Compound, Space group, Case, Theory, Work function [eV]
PrCu3Ru4O12, Im-3, "(110) surface, ending in half a plane of O over 2 O and O", r2SCAN meta-GGA, 6.00
tetragonal Zr₃Cu₄Si₆, I4/mmm, "(001) slab, terminated by half a layer of Si over 2 Cu", r2SCAN meta-GGA, 5.09
Ru6Pt, R-3m, "(11-20) surface, 5.4 Å film", DFT (PBEsol), 4.79
monoclinic TaV₅C₆, C2/m, "(010) slab, 8.9 Å slab", r2SCAN meta-GGA, 4.36
tetragonal Zr₂Pt₂AlBi, I4̄2d, "(110) slab, 11.2 Å slab", WC, 3.93
monoclinic La₃NiPd, C2/m, "(001) slab, terminated by Pd over La", r2SCAN meta-GGA, 3.23
hexagonal PtNi₂Cu₃, P6̄m2, "(112̄0) slab, 7.7 Å slab", DFT (PBEsol), 4.81
rhombohedral Sc₈C₄N, R3̄m, "(011̄2) slab, terminated by 2 Sc over C₂N", r2SCAN meta-GGA, 3.13
Ca5Sm2Rh, R-3m, (01-18) surface, r2SCAN meta-GGA, 3.10
Heusler Co₂MnSn, -, "(100) slab, terminated by 2 Co over MnSn", r2SCAN meta-GGA, 4.20
CaPdPb, P-62m, "(11-20) surface, ending in 2 Pb over 3 Pd", r2SCAN meta-GGA, 3.79
Pt2SnBi, -, "(001) film, about 15 Å thick ({10-10} on the underlying hexagonal axes)", DFT (PBEsol), 4.22
tetragonal DyB₂C₂, P4/mbm, "(101) slab, terminated by Dy over BC", r2SCAN meta-GGA, 2.60
Pd3Pt2, I4/mmm, (105) surface, DFT (PBEsol), 5.55
orthorhombic Sc₂CoSn₆, Cmmm, "(130) slab, spin polarisation off", r2SCAN meta-GGA, 4.37
ε-Cu3Sb, Pmmn, "(001) surface, ending in Sb over Cu", r2SCAN meta-GGA, 4.56